{"compound": "ullmannite-type BiIrTe", "system": "mobile holes (h⁺)", "method": "r2SCAN + SOC", "remark": "The undoped crystal's own electrons and holes change the coefficient by 10 μV/K or more up to 10¹⁸ per cm³ at 600 K and up to 10¹⁹ at 900 K, and the second set's often at heavier doping and lower temperature too. Those values hang on the gap, and on giving electrons and holes the same relaxation time. r2SCAN usually makes a gap too narrow. HSE06 gives these bands a gap of 0.86 eV", "thermopower S with 1e+18 carriers/cm³ at 900 K [μV K⁻¹]": 49, "thermopower S with 1e+19 carriers/cm³ at 900 K [μV K⁻¹]": 239, "thermopower S with 1e+20 carriers/cm³ at 900 K [μV K⁻¹]": 280, "thermopower S with 1e+21 carriers/cm³ at 900 K [μV K⁻¹]": 116}
{"compound": "CdIn2GeN4", "space_group": "I-42m, #121", "system": "electron carriers", "method": "HSE06 + SOC", "thermopower S with 1e+18 carriers/cm³ at 900 K [μV K⁻¹]": -367, "thermopower S with 1e+19 carriers/cm³ at 900 K [μV K⁻¹]": -184, "thermopower S with 1e+20 carriers/cm³ at 900 K [μV K⁻¹]": -64}
{"compound": "AgCuCdSiS4", "space_group": "I-4, #82", "system": "mobile holes (h⁺)", "method": "HSE06 + SOC", "thermopower S with 1e+18 carriers/cm³ at 900 K [μV K⁻¹]": 800, "thermopower S with 1e+19 carriers/cm³ at 900 K [μV K⁻¹]": 602, "thermopower S with 1e+20 carriers/cm³ at 900 K [μV K⁻¹]": 404, "thermopower S with 1e+21 carriers/cm³ at 900 K [μV K⁻¹]": 214}
{"compound": "α-RuP4", "system": "electron carriers", "method": "HSE06 + SOC", "thermopower S with 1e+18 carriers/cm³ at 900 K [μV K⁻¹]": -768, "thermopower S with 1e+19 carriers/cm³ at 900 K [μV K⁻¹]": -573, "thermopower S with 1e+20 carriers/cm³ at 900 K [μV K⁻¹]": -376, "thermopower S with 1e+21 carriers/cm³ at 900 K [μV K⁻¹]": -184}
{"compound": "CaLa2S2F4", "space_group": "I4/mmm, #139", "system": "electron carriers", "method": "r2SCAN + SOC", "thermopower S with 1e+18 carriers/cm³ at 900 K [μV K⁻¹]": -586, "thermopower S with 1e+19 carriers/cm³ at 900 K [μV K⁻¹]": -388, "thermopower S with 1e+20 carriers/cm³ at 900 K [μV K⁻¹]": -194}
{"compound": "ordered Hf0.25Zr0.75O2", "space_group": "P1, #1", "system": "mobile holes (h⁺)", "method": "HSE06 + SOC", "thermopower S with 1e+18 carriers/cm³ at 900 K [μV K⁻¹]": 823, "thermopower S with 1e+19 carriers/cm³ at 900 K [μV K⁻¹]": 625, "thermopower S with 1e+20 carriers/cm³ at 900 K [μV K⁻¹]": 428, "thermopower S with 1e+21 carriers/cm³ at 900 K [μV K⁻¹]": 240}
{"compound": "Ca2(Se2O5)(SeO3)", "space_group": "P-1, #2", "system": "electron carriers", "method": "HSE06 + SOC", "thermopower S with 1e+18 carriers/cm³ at 900 K [μV K⁻¹]": -732, "thermopower S with 1e+19 carriers/cm³ at 900 K [μV K⁻¹]": -533, "thermopower S with 1e+20 carriers/cm³ at 900 K [μV K⁻¹]": -334, "thermopower S with 1e+21 carriers/cm³ at 900 K [μV K⁻¹]": -127}
{"compound": "Ca2AgScTe4", "space_group": "P2/m, #10", "system": "electron carriers", "method": "HSE06 + SOC", "thermopower S with 1e+18 carriers/cm³ at 900 K [μV K⁻¹]": -348, "thermopower S with 1e+19 carriers/cm³ at 900 K [μV K⁻¹]": -405, "thermopower S with 1e+20 carriers/cm³ at 900 K [μV K⁻¹]": -217, "thermopower S with 1e+21 carriers/cm³ at 900 K [μV K⁻¹]": -74}
{"compound": "pyrochlore-type Sc2Si2O7", "system": "mobile holes (h⁺)", "method": "HSE06 + SOC", "thermopower S with 1e+18 carriers/cm³ at 900 K [μV K⁻¹]": 848, "thermopower S with 1e+19 carriers/cm³ at 900 K [μV K⁻¹]": 649, "thermopower S with 1e+20 carriers/cm³ at 900 K [μV K⁻¹]": 451, "thermopower S with 1e+21 carriers/cm³ at 900 K [μV K⁻¹]": 251}
{"compound": "low-BaSi2O5", "system": "electron carriers", "method": "r2SCAN + SOC", "thermopower S with 1e+18 carriers/cm³ at 900 K [μV K⁻¹]": -547, "thermopower S with 1e+19 carriers/cm³ at 900 K [μV K⁻¹]": -350, "thermopower S with 1e+20 carriers/cm³ at 900 K [μV K⁻¹]": -166}
{"compound": "In2SnTe4", "space_group": "I-4, #82", "system": "mobile holes (h⁺)", "method": "HSE06 + SOC", "thermopower S with 1e+18 carriers/cm³ at 900 K [μV K⁻¹]": 100, "thermopower S with 1e+19 carriers/cm³ at 900 K [μV K⁻¹]": 467, "thermopower S with 1e+20 carriers/cm³ at 900 K [μV K⁻¹]": 313, "thermopower S with 1e+21 carriers/cm³ at 900 K [μV K⁻¹]": 126}
{"compound": "rock-salt SrSe", "system": "mobile holes (h⁺)", "method": "HSE06 + SOC", "thermopower S with 1e+18 carriers/cm³ at 900 K [μV K⁻¹]": 652, "thermopower S with 1e+19 carriers/cm³ at 900 K [μV K⁻¹]": 455, "thermopower S with 1e+20 carriers/cm³ at 900 K [μV K⁻¹]": 263, "thermopower S with 1e+21 carriers/cm³ at 900 K [μV K⁻¹]": 115}
{"compound": "H5As3O10", "space_group": "P-1, #2", "system": "electron carriers", "method": "r2SCAN + SOC", "thermopower S with 1e+18 carriers/cm³ at 900 K [μV K⁻¹]": -560, "thermopower S with 1e+19 carriers/cm³ at 900 K [μV K⁻¹]": -363, "thermopower S with 1e+20 carriers/cm³ at 900 K [μV K⁻¹]": -178}
{"compound": "Ba5Si8O21", "space_group": "C2/c, #15", "system": "electron carriers", "method": "r2SCAN + SOC", "thermopower S with 1e+18 carriers/cm³ at 900 K [μV K⁻¹]": -533, "thermopower S with 1e+19 carriers/cm³ at 900 K [μV K⁻¹]": -336, "thermopower S with 1e+20 carriers/cm³ at 900 K [μV K⁻¹]": -150}
{"compound": "orthorhombic PbF2", "system": "mobile holes (h⁺)", "method": "r2SCAN + SOC", "thermopower S with 1e+18 carriers/cm³ at 900 K [μV K⁻¹]": 810, "thermopower S with 1e+19 carriers/cm³ at 900 K [μV K⁻¹]": 611, "thermopower S with 1e+20 carriers/cm³ at 900 K [μV K⁻¹]": 414, "thermopower S with 1e+21 carriers/cm³ at 900 K [μV K⁻¹]": 224}
{"compound": "Sc6TeO12", "space_group": "R-3", "system": "holes", "method": "HSE06 + SOC", "thermopower S with 1e+18 carriers/cm³ at 900 K [μV K⁻¹]": 871, "thermopower S with 1e+19 carriers/cm³ at 900 K [μV K⁻¹]": 673, "thermopower S with 1e+20 carriers/cm³ at 900 K [μV K⁻¹]": 475, "thermopower S with 1e+21 carriers/cm³ at 900 K [μV K⁻¹]": 277}
{"compound": "Ga2TiO5", "space_group": "Cmcm, #63", "system": "electron carriers", "method": "r2SCAN + SOC", "thermopower S with 1e+18 carriers/cm³ at 900 K [μV K⁻¹]": -752, "thermopower S with 1e+19 carriers/cm³ at 900 K [μV K⁻¹]": -554, "thermopower S with 1e+20 carriers/cm³ at 900 K [μV K⁻¹]": -359, "thermopower S with 1e+21 carriers/cm³ at 900 K [μV K⁻¹]": -186}
{"compound": "BeZnSi2As4", "space_group": "I-4, #82", "system": "electron carriers", "method": "r2SCAN + SOC", "thermopower S with 1e+18 carriers/cm³ at 900 K [μV K⁻¹]": -659, "thermopower S with 1e+19 carriers/cm³ at 900 K [μV K⁻¹]": -463, "thermopower S with 1e+20 carriers/cm³ at 900 K [μV K⁻¹]": -270, "thermopower S with 1e+21 carriers/cm³ at 900 K [μV K⁻¹]": -117}
{"compound": "BaYCuTe2S", "space_group": "Cmcm, #63", "system": "mobile holes (h⁺)", "method": "HSE06 + SOC", "thermopower S with 1e+18 carriers/cm³ at 900 K [μV K⁻¹]": 613, "thermopower S with 1e+19 carriers/cm³ at 900 K [μV K⁻¹]": 425, "thermopower S with 1e+20 carriers/cm³ at 900 K [μV K⁻¹]": 240, "thermopower S with 1e+21 carriers/cm³ at 900 K [μV K⁻¹]": 89}
{"compound": "Ba2CuO2Cl", "space_group": "R-3m", "system": "electrons", "method": "r2SCAN + SOC", "thermopower S with 1e+18 carriers/cm³ at 900 K [μV K⁻¹]": -755, "thermopower S with 1e+19 carriers/cm³ at 900 K [μV K⁻¹]": -557, "thermopower S with 1e+20 carriers/cm³ at 900 K [μV K⁻¹]": -358, "thermopower S with 1e+21 carriers/cm³ at 900 K [μV K⁻¹]": -163}
{"compound": "Mg2Sn2AsP3", "space_group": "C2", "system": "holes", "method": "HSE06 + SOC", "thermopower S with 1e+18 carriers/cm³ at 900 K [μV K⁻¹]": 699, "thermopower S with 1e+19 carriers/cm³ at 900 K [μV K⁻¹]": 502, "thermopower S with 1e+20 carriers/cm³ at 900 K [μV K⁻¹]": 310, "thermopower S with 1e+21 carriers/cm³ at 900 K [μV K⁻¹]": 143}
{"compound": "ScInS2", "space_group": "R3m, #160", "system": "mobile holes (h⁺)", "method": "r2SCAN + SOC", "remark": "The undoped crystal's own electrons and holes change the coefficient by 10 μV/K or more up to 10¹⁸ per cm³ at 600 K and up to 10¹⁹ at 900 K, and the second set's often at heavier doping and lower temperature too. Those values hang on the gap, and on giving electrons and holes the same relaxation time. r2SCAN usually makes a gap too narrow. HSE06 gives these bands a gap of 0.88 eV", "thermopower S with 1e+18 carriers/cm³ at 900 K [μV K⁻¹]": 78, "thermopower S with 1e+19 carriers/cm³ at 900 K [μV K⁻¹]": 256, "thermopower S with 1e+20 carriers/cm³ at 900 K [μV K⁻¹]": 152}
{"compound": "RbAg3S2", "space_group": "C2/m", "system": "holes", "method": "r2SCAN + SOC", "remark": "The undoped crystal's own electrons and holes change the coefficient by 10 μV/K or more up to 10¹⁸ per cm³ at 600 K and up to 10¹⁹ at 900 K, and the second set's often at heavier doping and lower temperature too. Those values, of which some even have their sign reversed, hang on the gap, and on giving electrons and holes the same relaxation time. r2SCAN usually makes a gap too narrow. HSE06 gives these bands a gap of 1.15 eV", "thermopower S with 1e+19 carriers/cm³ at 900 K [μV K⁻¹]": 362, "thermopower S with 1e+20 carriers/cm³ at 900 K [μV K⁻¹]": 316}
{"compound": "CuGa3As2Te2", "space_group": "P-4m2, #115", "system": "mobile holes (h⁺)", "method": "r2SCAN + SOC", "remark": "The undoped crystal's own electrons and holes change the coefficient by 10 μV/K or more up to 10¹⁹ per cm³ at 600 K and up to 10¹⁹ at 900 K, and the second set's often at heavier doping and lower temperature too. Those values, of which some even have their sign reversed, hang on the gap, and on giving electrons and holes the same relaxation time. r2SCAN usually makes a gap too narrow. HSE06 gives these bands a gap of 0.80 eV", "thermopower S with 1e+18 carriers/cm³ at 900 K [μV K⁻¹]": -146, "thermopower S with 1e+19 carriers/cm³ at 900 K [μV K⁻¹]": 117, "thermopower S with 1e+20 carriers/cm³ at 900 K [μV K⁻¹]": 265, "thermopower S with 1e+21 carriers/cm³ at 900 K [μV K⁻¹]": 125}
{"compound": "SrCaZnBi2", "space_group": "Cmc2_1, #36", "system": "mobile holes (h⁺)", "method": "r2SCAN + SOC", "remark": "The undoped crystal's own electrons and holes change the coefficient by 10 μV/K or more up to 10¹⁹ per cm³ at 300 K, up to 10²⁰ at 600 K and up to 10²⁰ at 900 K, and the second set's often at heavier doping and lower temperature too. Those values, of which some even have their sign reversed, hang on the overlap, and on giving electrons and holes the same relaxation time. r2SCAN can close a real gap. HSE06 gives these bands no gap", "thermopower S with 1e+18 carriers/cm³ at 900 K [μV K⁻¹]": -21, "thermopower S with 1e+19 carriers/cm³ at 900 K [μV K⁻¹]": -13, "thermopower S with 1e+20 carriers/cm³ at 900 K [μV K⁻¹]": 56, "thermopower S with 1e+21 carriers/cm³ at 900 K [μV K⁻¹]": 46}
{"compound": "ZnPdPt2O6", "space_group": "Cmmm, #65", "system": "mobile holes (h⁺)", "method": "r2SCAN + SOC", "remark": "The undoped crystal's own electrons and holes change the coefficient by 10 μV/K or more up to 10¹⁹ per cm³ at 900 K, and the second set's often at heavier doping and lower temperature too. Those values hang on the gap, and on giving electrons and holes the same relaxation time. r2SCAN usually makes a gap too narrow. HSE06 gives these bands a gap of 2.18 eV", "thermopower S with 1e+18 carriers/cm³ at 900 K [μV K⁻¹]": 402, "thermopower S with 1e+19 carriers/cm³ at 900 K [μV K⁻¹]": 539, "thermopower S with 1e+20 carriers/cm³ at 900 K [μV K⁻¹]": 357, "thermopower S with 1e+21 carriers/cm³ at 900 K [μV K⁻¹]": 154}
{"compound": "Y2P4O13", "space_group": "C222_1, #20", "system": "mobile holes (h⁺)", "method": "HSE06 + SOC", "thermopower S with 1e+18 carriers/cm³ at 900 K [μV K⁻¹]": 775, "thermopower S with 1e+19 carriers/cm³ at 900 K [μV K⁻¹]": 577, "thermopower S with 1e+20 carriers/cm³ at 900 K [μV K⁻¹]": 378, "thermopower S with 1e+21 carriers/cm³ at 900 K [μV K⁻¹]": 177}
{"compound": "Ag2BeSnSe4", "space_group": "I-42m, #121", "system": "electron carriers", "method": "HSE06 + SOC", "thermopower S with 1e+18 carriers/cm³ at 900 K [μV K⁻¹]": -356, "thermopower S with 1e+19 carriers/cm³ at 900 K [μV K⁻¹]": -258, "thermopower S with 1e+20 carriers/cm³ at 900 K [μV K⁻¹]": -151}
{"compound": "AgInSe2", "space_group": "R-3m, #166", "system": "electron carriers", "method": "r2SCAN + SOC", "remark": "The undoped crystal's own electrons and holes change the coefficient by 10 μV/K or more up to 10²⁰ per cm³ at 300 K, up to 10²⁰ at 600 K and up to 10²⁰ at 900 K, and the second set's often at heavier doping and lower temperature too. Those values, of which some even have their sign reversed, hang on the overlap, and on giving electrons and holes the same relaxation time. r2SCAN can close a real gap. HSE06 gives these bands a gap of 0.15 eV", "thermopower S with 1e+18 carriers/cm³ at 900 K [μV K⁻¹]": 34, "thermopower S with 1e+19 carriers/cm³ at 900 K [μV K⁻¹]": 33, "thermopower S with 1e+20 carriers/cm³ at 900 K [μV K⁻¹]": 18, "thermopower S with 1e+21 carriers/cm³ at 900 K [μV K⁻¹]": -53}
{"compound": "BiN2F3", "space_group": "P2_1/m, #11", "system": "mobile holes (h⁺)", "method": "r2SCAN + SOC", "thermopower S with 1e+18 carriers/cm³ at 900 K [μV K⁻¹]": 802, "thermopower S with 1e+19 carriers/cm³ at 900 K [μV K⁻¹]": 604, "thermopower S with 1e+20 carriers/cm³ at 900 K [μV K⁻¹]": 406, "thermopower S with 1e+21 carriers/cm³ at 900 K [μV K⁻¹]": 207}
{"compound": "Ge(PO4)F", "space_group": "Pnma, #62", "system": "mobile holes (h⁺)", "method": "HSE06 + SOC", "thermopower S with 1e+18 carriers/cm³ at 900 K [μV K⁻¹]": 818, "thermopower S with 1e+19 carriers/cm³ at 900 K [μV K⁻¹]": 619, "thermopower S with 1e+20 carriers/cm³ at 900 K [μV K⁻¹]": 420, "thermopower S with 1e+21 carriers/cm³ at 900 K [μV K⁻¹]": 220}
{"compound": "Li8SiO6", "space_group": "P6_3cm, #185", "system": "electron carriers", "method": "r2SCAN + SOC", "thermopower S with 1e+18 carriers/cm³ at 900 K [μV K⁻¹]": -582, "thermopower S with 1e+19 carriers/cm³ at 900 K [μV K⁻¹]": -385, "thermopower S with 1e+20 carriers/cm³ at 900 K [μV K⁻¹]": -198, "thermopower S with 1e+21 carriers/cm³ at 900 K [μV K⁻¹]": -58}